{"formula": "indium gallium zinc oxide InGaZnO4", "sg": "#10", "case": "defect pair of a H interstitial and W at the In position, an ordered alloy", "xc": "PBE0", "remark": "W_In–H_i(+4) may not be converged", "charge-state transition level (+4/+3) referenced to the VBM [eV]": 2.12}
{"formula": "MgCN2", "sg": "#194", "case": "Dy at the Mg position", "xc": "DFT-HSE06", "remark": "further charges may be stable; 4f levels left out", "charge-state transition level (+1/−1) referenced to the VBM [eV]": 3.89, "charge-state transition level (+1/−1) under the CBM [eV]": 1.08}
{"formula": "barium yttrium copper telluride BaYCuTe3", "sg": "#63", "case": "vacancy on the Ba sublattice", "xc": "DFT-HSE06", "charge-state transition level (0/−1) referenced to the VBM [eV]": 0.02, "charge-state transition level (0/−1) under the CBM [eV]": 1.14, "charge-state transition level (−1/−2) referenced to the VBM [eV]": 0.09, "charge-state transition level (−1/−2) under the CBM [eV]": 1.07}
{"formula": "erbium magnesium selenide Er2MgSe4", "sg": "#227", "case": "Al at the Mg position", "xc": "DFT-HSE06", "remark": "4f levels left out", "charge-state transition level (+1/0) referenced to the VBM [eV]": 2.15, "charge-state transition level (+1/0) under the CBM [eV]": 0.03}
{"formula": "Rb2Pt(CN)4", "sg": "Imma", "case": "Pt vacancy", "xc": "r2SCAN with HSE06 band edges", "charge-state transition level (+2/+1) referenced to the VBM [eV]": 1.21, "charge-state transition level (+2/+1) under the CBM [eV]": 2.27, "charge-state transition level (+1/0) referenced to the VBM [eV]": 2.18, "charge-state transition level (+1/0) under the CBM [eV]": 1.30}
{"formula": "tetragonal PbTiO3", "case": "W interstitial", "xc": "DFT-HSE06", "charge-state transition level (+4/+3) referenced to the VBM [eV]": 1.82, "charge-state transition level (+4/+3) under the CBM [eV]": 1.30, "charge-state transition level (+1/0) referenced to the VBM [eV]": 2.26, "charge-state transition level (+1/0) under the CBM [eV]": 0.86}
{"formula": "Si", "case": "defect pair of a H interstitial and a substitutional Pd atom", "xc": "DFT-r2SCAN", "charge-state transition level (+1/0) referenced to the VBM [eV]": 0.27, "charge-state transition level (0/−1) referenced to the VBM [eV]": 0.61}
{"formula": "ordered MgSe0.75S0.25", "sg": "#31", "case": "vacancy on the Se sublattice, site 2a at 0 0.16 0.62", "xc": "DFT-HSE06", "charge-state transition level (+2/0) referenced to the VBM [eV]": 2.23, "charge-state transition level (+2/0) under the CBM [eV]": 1.63}